DFT results

Calculations on monoclinic Rb2CaCeO4 (P2/m) with DFT (r2SCAN) yield an E_above_hull of 0.0 meV/atom, an atomisation energy per atom of 5.09 eV atom⁻¹ and a calculated density of 4.88 g cm⁻³.
With r2SCAN+rVV10, we obtain for a film of tetragonal InGaSb2 (100) [zincblende (110)] on chalcopyrite AgAlTe2 (110), fit 4 (remark: this method missed its lab check) a barrier height for holes going from InGaSb2 to AgAlTe2 of 0.79 eV and a barrier height for electrons going from AgAlTe2 to InGaSb2 of -0.93 eV.
Calculations on YAuZn3 (P21/m) with DFT (r2SCAN) yield a hyperbolic bandwidth of 0.00 eV and a ⟨ε2^inter⟩ (800–2500 nm) of 48.
Calculations on orthorhombic TaNiPd2 (Pmmn) with DFT (r2SCAN) yield an avg. Bader charge (Ta) of 1.54 e, an avg. Bader charge (Ni) of -0.27 e and an avg. Bader charge (Pd) of -0.63 e.